[rVV10] rock-salt OZn: unit cell volume = 82.32 Å³, number of formula units Z = 4
[BEEF-vdW] Lu4SnC2As (P-6m2): unit-cell volume (Z = 1) = 160.2 Å³
[r2SCAN] orthorhombic Fe2MoV3 (Cmmm, orthorhombic): unit cell volume = 317.8 Å³, number of atoms in the cell = 24
[HSE06] tetragonal IrRu3Si5W (P4mm, tetragonal): unit cell volume (Z = 1) = 127.5 Å³
[PBEsol] orthorhombic AlGaInN3 (Imm2, orthorhombic): cell volume V = 147.6 Å³, number of formula units Z = 2
[PBEsol] Ca3Nb2TiO9 (P-3m1): unit-cell volume = 183.1 Å³, number of formula units Z = 1, volume per atom = 12.21 Å³
[HSE06] orthorhombic ordered Ga0.75Al0.25N (Pmm2, orthorhombic): unit cell volume = 88.96 Å³, number of atoms in the cell = 8, volume per atom = 11.12 Å³
[PBEsol] Li2NiCu9 (P-3m1): conventional cell volume = 134.8 Å³, number of formula units Z = 1
[MS-PBEl] VRh3 (Pm-3m): unit cell volume (4 atoms) = 53.69 Å³
[MACE-MPA-0 (machine-learned potential)] YLuO3 (R32): unit cell volume (hexagonal axes, Z = 6) = 427.4 Å³
[LDA] rhombohedral C4GeSn5 (R3m, rhombohedral): unit-cell volume (hexagonal axes) = 538.2 Å³, number of formula units Z = 3
[r²SCAN+rVV10] monoclinic BaF6Te (P2_1/c, monoclinic): cell volume (Z = 4) = 489.3 Å³